| formula | space group | functional | cell volume V (36 atoms) [Å³] | volume per atom [Å³] |
|---|---|---|---|---|
| BaHf3V8O24 | P-1 | HSE06 hybrid DFT | 515.2 | 14.31 |